Calculations on β-Al1.25In0.5Ga0.25O3/β-Al0.5In0.25Ga1.25O3 on β-Al0.5In0.25Ga1.25O3(010) with a dielectric-dependent hybrid + SOC yield a ΔEc (second layer relative to the first layer) of -0.206 eV, a calculated Eg(first layer) of 5.577 eV and a calculated Eg(second layer) of 5.135 eV.

With r2SCAN, we obtain for Co₂TaTi [Fm3̄m] a mean Bader charge on titanium atoms of 1.36 e, a mean Bader charge on tantalum atoms of 0.76 e and a mean Bader charge on cobalt atoms of -1.06 e.

With HSE06, we obtain for Sn₂CaTe₃ [P3̄m1] a calculated minimum direct band gap of 0.92 eV, a calculated SOC-corrected band gap of 0.71 eV and a calculated smallest direct gap including spin–orbit coupling (SOC) of 0.71 eV.

With r2SCAN, we obtain for ThCr2Si2-type Pd₂SrSb₂ a Fermi-level density of states of 0.36 per eV per atom.

With r2SCAN, we obtain for BiDyNa₂S₄ [P2/m] a CBM effective mass of 0.44 m₀.

Calculations on AlRbTe₂ [C2/c] with r2SCAN+rVV10 yield a mean atomic volume of 37.6 Å³ per atom.

Calculations on Ba on Sc's site in Ba2ScSbO6 [Fm-3m] with HSE06 (remark: further charges may be stable) yield an ε(0/1-) − Ev of 0.65 eV and an Ec − ε(0/1-) of 4.70 eV.

Calculations on amorphous Zn70Mg30 oxide with r2SCAN with HSE06's shift (remark: a learned potential made the glass) yield a real part of the refractive index at 633 nm of 1.953.

Calculations on C₂₄H₂₂Cu₂I₂N₄ [P1̄] with r2SCAN+rVV10 yield an energy above hull (E_hull) of 158 meV atom⁻¹, a cohesive energy of 4.99 eV per atom, a mass per unit volume of 2.23 g cm⁻³ and a formation enthalpy with spin-orbit coupling of -0.053 eV per atom.

With r2SCAN with HSE06 band edges, we obtain for antisite Cu on the Y sublattice (Cu_Y) in CuY₃GeSe₇ [P6₃] a number of singly occupied orbitals in the 0 charge state of 0.00, a number of singly occupied orbitals in the -1 charge state of 1 and a number of singly occupied orbitals in the -2 charge state of 0.00.

With r2SCAN+U, we obtain for NiBiF₅ [C2/c] a spacing between the uppermost valence band and the next one of like spin of 0.33 eV.

With r2SCAN, we obtain for Zn₂TeS [P4̄m2] an αe of 0.407, an Eb (electron polaron) of 14 meV, an electron polaron effective mass of 0.18 m₀, a Fröhlich α (holes) of 0.705, a hole polaron stabilization energy of 24 meV and a polaron effective mass mp* (holes) of 0.50 m₀.